DFT results

r2SCAN+U predicts that nickel rhodium oxide (Ni₉Rh₂O₁₂) (C2/m) has a unit cell volume of 444.4 Å³ and a number of atoms in the cell of 46.
r²SCAN predicts that magnesium cobalt boride (Mg₂Co₅B₄) (Fmmm) has a unit cell volume (44 atoms) of 447.5 Å³.
GGA-PBE predicts that rutile MnO₂ (remark: not the ground state) has a unit cell volume (Z = 2) of 57.15 Å³.
HSEsol gives magnesium arsenide (MgAs₂) (P2₁/m) a unit cell volume of 118.1 Å³ and a number of atoms in the cell of 6.
GGA-PBE predicts that CdTe (P63/mmc) has a unit cell volume of 116.4 Å³ and a number of formula units Z of 2.
r²SCAN predicts that the La-Y-Mg compound La₅YMg₄ (P4/mmm) has a unit cell volume of 325.5 Å³ and a number of atoms in the cell of 10.
GGA-PBEsol gives platinum boride (Pt₄B₃) (C2/c) a unit cell volume (28 atoms) of 333.6 Å³ and a volume per atom of 11.91 Å³.
BEEF-vdW predicts that IrB (I41md) has a unit cell volume (Z = 4) of 86.54 Å³.
HSE gives beta-cristobalite SiO₂ (I4̄2d) a unit cell volume of 185.8 Å³, a number of atoms in the cell of 12 and a volume per atom of 15.49 Å³.
r²SCAN predicts that alpha-CsPbI₃ (Pm3̄m) has a unit cell volume of 256.0 Å³ and a number of formula units Z of 1.
rev-vdW-DF2 predicts that LiAlP₂Se₆ (P312) has a unit cell volume of 231.8 Å³, a number of formula units Z of 1 and a volume per atom of 23.18 Å³.
r²SCAN gives calcium lanthanum iridium oxide (CaLaIrO₆) (P3̄1c) a unit cell volume (18 atoms) of 263.0 Å³.
r²SCAN predicts that Na2NiN (P-3m1) has a unit cell volume (4 atoms) of 61.48 Å³ and a volume per atom of 15.37 Å³.
r²SCAN gives the Y-Au-Sn compound Y₃AuSn₃ (C2/m) a unit cell volume (Z = 4) of 719.6 Å³.
GFN1-xTB (tight binding) predicts that Ga₂Al₄NP₅ (P3m1) has a unit cell volume (12 atoms) of 243.9 Å³ and a volume per atom of 20.32 Å³.
r²SCAN gives rubidium neptunium oxide (RbNpO₃) (Pm3̄m) a unit cell volume of 80.00 Å³ and a number of atoms in the cell of 5.
r²SCAN gives gallium carbide (Ga₄C) (R3̄m) a unit cell volume (hexagonal axes, Z = 9) of 836.0 Å³.
PET-MAD-S 1.6 (machine-learned potential) predicts that the Au-Cu compound Au₃Cu₅ (Cmmm) has a unit cell volume (Z = 2) of 222.6 Å³.
r²SCAN predicts that B3 ZnO has a unit cell volume of 94.40 Å³, a number of atoms in the cell of 8 and a volume per atom of 11.80 Å³.
r²SCAN predicts that TiVSi2As2 (P4mm) has a unit cell volume (Z = 1) of 89.76 Å³.
r²SCAN predicts that ReSTe (F4̄3m) has a unit cell volume of 1041 Å³ and a number of atoms in the cell of 48.
LAK predicts that orthorhombic ZnGeN₂ has a unit cell volume (16 atoms) of 188.6 Å³.
GFN1-xTB (tight binding) gives PbGe9 (R3m) a unit cell volume (hexagonal axes, Z = 3) of 775.9 Å³ and a volume per atom of 25.86 Å³.
r²SCAN gives Pb₄Ge₇C₅ (Pm) a unit cell volume (Z = 1) of 318.6 Å³ and a volume per atom of 19.91 Å³.
r2SCAN+D3(BJ) predicts that B₃N₂Sb (Fmm2) has a unit cell volume of 326.1 Å³, a number of atoms in the cell of 24 and a volume per atom of 13.59 Å³.
HSE06+D3 gives Sb₄O₂S₂TeSe (P1) a unit cell volume (Z = 1) of 240.0 Å³.
PET-OMat-S (machine-learned potential) predicts that Ta3NbC2N2 (P-6m2) has a unit cell volume (8 atoms) of 90.28 Å³.
PET-OMAD-S (machine-learned potential) predicts that Ca2Rh2Ag (Immm) has a unit cell volume (Z = 2) of 205.1 Å³ and a volume per atom of 20.51 Å³.
r2SCAN+rVV10 gives Cd5GeBr12 (C2/m) a unit cell volume (Z = 2) of 1038 Å³.
rVV10 gives tantalum niobium sulfide (Ta₅NbS₄) (Cmmm) a unit cell volume of 364.6 Å³ and a number of formula units Z of 2.
GGA-PBEsol gives potassium gold chloride (KAuCl₄) (C2/c) a unit cell volume of 656.6 Å³ and a number of atoms in the cell of 24.
r2SCAN+rVV10 predicts that C₁₄H₁₄O₇Zn (P2₁) has a unit cell volume of 660.2 Å³ and a number of atoms in the cell of 72.